ilmenite-type ZnSnO3 in R-3, temperature: 300
functional: Boltzmann equation in PBEsol
directionally averaged lattice thermal conductivity κl at room temperature from the phonon BTE with PBEsol force constants: 6.17 W/(m·K)
lowest directional κL at room temperature from the PBEsol phonon Boltzmann transport equation: 5.28 W/(m·K)
ratio of highest to lowest directional lattice thermal conductivity at room temperature from the Boltzmann transport equation with PBEsol: 1.25
average phonon linewidth-to-frequency ratio at room temperature from the Boltzmann transport equation with PBEsol: 2.50 %
κC/(κP + κC) at room temperature (PBEsol phonon BTE): 5.00 %